LaSb2 (space group I4/mmm) | r2SCAN+rVV10 | magnetic moment: 0.00 μB/formula unit
Mn2SiMoO7 (space group Cm) | PBEsol+U (remark: another spin order may be lower) | magnetic moment: 10.00 μB/formula unit
CaV3Sb4 (space group Fmmm) | DFT-PBEsol | magnetic moment: 0.00 μB/formula unit
Ba2MgC6O6N6 (space group R-3) | DFT-r2SCAN | magnetic moment: 0.00 μB/formula unit
FePtPd (space group P1) | DFT-PBE (remark: another spin order may be lower) | magnetic moment: 3.78 μB/formula unit
Pa2N2Po (space group I4/mmm) | DFT-r2SCAN | magnetic moment: 2.0 μB/formula unit
Mg8Hg23TcSe32 (space group P-42m) | r2SCAN+rVV10 (remark: the magnetic order is undecided) | magnetic moment: 0.00 μB/formula unit
NaAl5Ti2O12 (space group Pbam) | DFT-r2SCAN | magnetic moment: 0.00 μB/formula unit
FeBrCl2 (space group C2/m) | r2SCAN+U+rVV10 | magnetic moment: 0.00 μB/formula unit
corundum-type Ti2O3 (space group R-3c) | AM05 | magnetic moment: 0.00 μB/formula unit
ScVF6 (space group Imma) | r2SCAN+U (remark: the magnetic order is undecided) | magnetic moment: 2.0 μB/formula unit
MnScTiO4 (space group Imma) | r2SCAN+U | magnetic moment: 0.00 μB/formula unit
Ru2CoSn (space group P42/mmc) | DFT-PBEsol (remark: another spin order may be lower) | magnetic moment: 2.46 μB/formula unit
FeZnSn2O6 (space group R3) | TASK (remark: another spin order may be lower) | magnetic moment: 4.09 μB/formula unit
KLiS (space group P4/nmm) | r2SCAN+rVV10 | magnetic moment: 0.00 μB/formula unit
Fe3Cu (space group Cmcm) | DFT-PBEsol (remark: another spin order may be lower) | magnetic moment: 7.30 μB/formula unit
YAuO2 (space group P2/c) | DFT-r2SCAN | magnetic moment: 0.00 μB/formula unit
Tb5SnTe4 (space group I4/m) | DFT-PBEsol (remark: 4f moments left out) | magnetic moment: 0.00 μB/formula unit
NiAs-type BaO | DFT-HSE06 | magnetic moment: 0.00 μB/formula unit
Ca2(O2)F2 (space group C2/m) | r2SCAN+rVV10 | magnetic moment: 0.00 μB/formula unit
rhombohedral LaCoO3 | r2SCAN+U | magnetic moment: 0.00 μB/formula unit
Ca3NiPt2Cd3 (space group P-62m) | DFT-r2SCAN | magnetic moment: 0.00 μB/formula unit
Rb2NiBr5 (space group I4mm) | r2SCAN+rVV10 | magnetic moment: 1.00 μB/formula unit
Ca4SbSe3 (space group Immm) | r2SCAN+rVV10 | magnetic moment: 0.00 μB/formula unit